Task: estimate the r2SCAN+rVV10 result for the (110) ordered Mg0.75Cd0.25Te surface (P-43m, no. 215) (top layer Mg2Te2, then MgCdTe2, from the bulk band edges).
Answer: surface ionization potential 5.96 eV

Q: What does DFT-HSE06 give for a (11-20) thin film of FrCrSe2 (francium chromium selenide) (~8 Å thick, indexed on the ordered crystal's axes)?
A: The ionization potential is 3.70 eV.

Q: What does DFT-r2SCAN give for the (031) RbLi6(BO3)2F surface (Pnma, no. 62) (top layer 0.5 F (out of Li2B2O2F), then a half-occupied layer of Rb, 0.5 Li (out of 2 Li), 1.5 Li (out of 2 Li), a half-occupied layer of Rb, O, LiO, O, Li2B2O2F0.5 (out of Li2B2O2F) and LiO, from the bulk band edges)?
A: The surface ionization potential is 5.24 eV.

Task: estimate the DFT-HSE06 result for the (110) Cu2Al2Se3S surface (C2, no. 5) (top layer S, then Al, from the bulk band edges).
Answer: surface ionization potential 6.14 eV

Q: What does DFT-HSE06 give for a (011)-oriented surface of Ag2PdO2 (silver palladium oxide) (Immm, no. 71) (top layer Ag, then O, from the bulk band edges)?
A: The surface ionization potential is 6.06 eV.

Q: What does DFT-r2SCAN give for the (100) V4SiS8 surface (F-43m, no. 216)?
A: The surface ionization potential is 5.24 eV.

Q: What does DFT-HSE06 give for the (110) surface of BaSrSnSe4 (Ama2) (ending in Se over Se and Se, from the bulk band edges)?
A: The surface ionization potential is 6.53 eV.

Task: estimate the r2SCAN+SOC result for a (001)-oriented surface of TiSnS4 (titanium tin sulfide) (P2_1/c, no. 14) (12.2 Å slab).
Answer: surface ionization potential 5.60 eV

Task: estimate the DFT-r2SCAN result for the (011) MgB2C2 surface (Pnnm, no. 58) (top layer C, then B, from the bulk band edges).
Answer: surface ionization potential 3.65 eV

Task: estimate the DFT (LDA) result for the (100) surface of SrSeO3 (P21/m) (4.2 Å film).
Answer: surface ionization potential 5.81 eV

Task: estimate the DFT-HSE06 result for a (001)-oriented surface of merwinite (Ca3MgSi2O8) (top layer O (out of CaO2), then CaO (out of CaO2), Si, SiO2, Ca, CaO3, O, Mg, Mg, O, CaO3, Ca, SiO2, Si, CaO2, CaO2 and Si, from the bulk band edges).
Answer: surface ionization potential 6.99 eV

Task: estimate the DFT-r2SCAN result for the (0001) surface of Ca2Fe6O11 (R-3m).
Answer: surface ionization potential 3.04 eV